| Formula | Symmetry | Functional | Volume-normalised absorption cross-section of a small spherical particle in water over 400–700 nm [μm²/μm³] | Volume-normalised absorption cross-section of a small spherical particle in water over 700–1350 nm [μm²/μm³] |
|---|---|---|---|---|
| Cu2AsS4 | #121 | r2SCAN meta-GGA | 8.8 | 11 |